First-principles data

According to PET-MAD-S 1.6+D3(BJ) (machine-learned potential), YPdP (F-43m, #216) has a unit cell volume (12 atoms) of 242.0 Å³ and a volume per atom of 20.16 Å³. According to r²SCAN+SOC, YHfAl6 (P-6m2, #187) has a unit cell volume of 144.1 Å³, a number of atoms in the cell of 8 and a volume per atom of 18.01 Å³. At the r²SCAN+D4 level, C6H6O4N2S (Cc, #9) shows a unit-cell volume (Z = 4) of 763.0 Å³. According to HSE12s, BAl2P2As (P3m1, #156) has a unit cell volume of 216.9 Å³, a number of atoms in the cell of 12 and a volume per atom of 18.08 Å³. At the PET-OMat-S (machine-learned potential) level, Mn3Al2Ge (Cmmm, #65) shows a conventional cell volume of 158.0 Å³ and a number of atoms in the cell of 12. At the r²SCAN level, YAuSi3 (P2/m, #10) shows a unit cell volume of 186.7 Å³ and a number of formula units Z of 2. According to r²SCAN+U, Pb3Fe2F12 (P-1) has a volume of the conventional unit cell of 479.4 Å³ and a number of atoms in the cell of 34. At the GGA-PBEsol level, Ca3Ni7Si2 (R-3m) shows a cell volume V (hexagonal axes) of 515.4 Å³ and a number of atoms in the cell of 36. At the r²SCAN level, NaLiZn2I6 (Cm, #8) shows a conventional cell volume of 709.4 Å³ and a number of formula units Z of 2. According to r²SCAN, CaGdAu2Ge2 (P3m1, #156) has a unit cell volume (Z = 1) of 130.0 Å³. According to GGA-PBEsol, In2S2Se (Imm2, #44) has a cell volume of 264.9 Å³, a number of atoms in the cell of 10 and a volume per atom of 26.49 Å³. At the GGA-PBEsol level, La2RuAgC (P4/mmm, #123) shows a volume of the conventional unit cell (5 atoms) of 107.8 Å³ and a volume per atom of 21.56 Å³. According to PET-MAD-S 1.6 (machine-learned potential), MoRu3Cu2 (P4/mmm, #123) has a unit-cell volume (Z = 1) of 79.76 Å³ and a volume per atom of 13.29 Å³. At the SCAN+rVV10 level, GaAl3As2Sb2 (P-4m2, #115) shows a conventional cell volume of 205.1 Å³ and a number of formula units Z of 1. At the GGA-PBE level, PdPBr (P2_12_12_1, #19) shows a volume of the conventional unit cell (Z = 4) of 262.2 Å³ and a volume per atom of 21.85 Å³. According to GGA-PBEsol, Ti2AsTe2 (R-3m, #166) has a cell volume (hexagonal axes) of 329.1 Å³, a number of atoms in the cell of 15 and a volume per atom of 21.94 Å³.